DFT results

1. MnFe6Co2 [C2/m]: r²SCAN total spin moment 22.96 μB/formula unit
2. LiPdPtAs [P4/nmm]: GGA-PBE total spin moment per formula unit 0.00 μB
3. Ba3WB2O9 [Cm]: r²SCAN magnetic moment per formula unit 0.00 μB
4. Sc6CdTe2 [Pnma]: GGA-PBEsol total magnetic moment 0.00 μB per formula unit
5. Mn2FeCl6 [P2_12_12]: r2SCAN+U+rVV10 magnetic moment 0.00 μB/formula unit
6. TlVO3 (thallium metavanadate) [Pbcm]: r²SCAN net moment m per formula unit 0.00 μ_B
7. Li2CuBi [F-43m]: r²SCAN net moment m per formula unit 0.00 μ_B
8. zinc-blende aluminum phosphide [F-43m]: HSE magnetic moment 0.00 μB/formula unit
9. Zr5Si4O2S4 [I4mm]: r²SCAN net magnetic moment 0.00 μB/formula unit
10. WCo7 [Fm-3m]: r²SCAN total spin moment per formula unit 8.85 μB
11. Tl2CuAlS3 [Cm]: r2SCAN+rVV10 total magnetic moment per formula unit 0.00 μB
12. pyrochlore Y2Mn2O7: r2SCAN+U+rVV10 total magnetic moment 6.00 μB/formula unit
13. YRhGa [Pnma]: GGA-PBEsol net magnetic moment 0.00 μB per formula unit
14. LaAuSb2 [P4/nmm]: r²SCAN magnetic moment per formula unit 0.00 μB
15. BaS2 (barium disulfide) [C2/c]: r2SCAN+rVV10 total spin moment per formula unit 0.00 μB
16. Hf2ZrN4 [Fd-3m]: r2SCANh total spin moment 0.00 μB per formula unit
17. BaMo3O10 (barium trimolybdate) [P2_1/c]: r²SCAN net moment m per formula unit 0.00 μ_B
18. ZrTaCoSi2 [I-4m2]: PBEsol+SOC (remark: another spin order may be lower) magnetic moment 1.56 μB per formula unit
19. Y8(CN2)3N6 [P-31m]: HSEsol total magnetic moment 0.00 μB per formula unit
20. ZrMn6Ga2Ge4 [P6/mmm]: r²SCAN magnetic moment 12.91 μB per formula unit
21. NaTl2FeF6 [Fm-3m]: PBE+U (remark: other calculations of this phase find no net moment) total spin moment 5.0 μB per formula unit
22. UO2(OH)2 (uranyl hydroxide) [Aea2]: r2SCAN+rVV10 total magnetic moment 0.00 μB per formula unit
23. La2SnO5 [P21/c]: r2SCAN+rVV10 magnetic moment 0.00 μB per formula unit
24. KSr7V4O16TeBr [P1]: r²SCAN magnetic moment per formula unit 0.00 μB